With r²SCAN+rVV10, we obtain for MnPt3Te8 in R-3m, #166 a magnitude of the Mn spin magnetic moment with spin-orbit coupling of 3.71 Bohr magnetons and a total ms (with SOC) of 3.37 μB per formula unit.

Calculations on BiNiF6 in P312, #149 with r²SCAN+U yield a magnitude of the Ni spin magnetic moment with spin-orbit coupling of 1.65 Bohr magnetons and a total ms (with SOC) of 1.08 μB per formula unit.

Calculations on TlNpCl5 in C2/c, #15 with r²SCAN+U yield a magnitude of the Np spin magnetic moment with spin-orbit coupling of 2.71 Bohr magnetons.

With r²SCAN+U, we obtain for Tl4SrMn3F12 in Im-3m, #229 a magnitude of the Mn spin magnetic moment with spin-orbit coupling of 4.17 Bohr magnetons.

Calculations on Ba2BiPuO6 in C2/m with r2SCAN yield a magnitude of the Pu spin magnetic moment with spin-orbit coupling of 2.60 Bohr magnetons.

Calculations on LuBiRu2O7 in Imma, #74 with r2SCAN yield a magnitude of the Ru spin magnetic moment with spin-orbit coupling of 1.06 Bohr magnetons.

With r2SCAN, we obtain for lithium gadolinium double tungstate (LiGdW2O8) in P2/c, #13 a magnitude of the Gd spin magnetic moment with spin-orbit coupling of 6.82 Bohr magnetons.

With r²SCAN+U, we obtain for Bi2CoGaO6 in Cm, #8 a magnitude of the Co spin magnetic moment with spin-orbit coupling of 2.76 Bohr magnetons.

With r2SCAN, we obtain for LaNpO2Te in Cmcm, #63 a magnitude of the Np spin magnetic moment with spin-orbit coupling of 3.17 Bohr magnetons and a total ms (with SOC) of 3.88 μB per formula unit.

Calculations on TlFeBr5 in P-1 with r²SCAN+U+rVV10 yield a magnitude of the Fe spin magnetic moment with spin-orbit coupling of 3.86 Bohr magnetons.

With r2SCAN, we obtain for LiPb2OsO6 in I4/m a magnitude of the Os spin magnetic moment with spin-orbit coupling of 0.32 Bohr magnetons.

Calculations on Th2CoSi2 in C2/m, #12 with r2SCAN yield a magnitude of the Co spin magnetic moment with spin-orbit coupling of 0.74 Bohr magnetons.